Simulation summary

Q: What does r²SCAN+U give for Ni2V4O9 in Cc?
A: The surface V_O formation energy is 3.57 eV.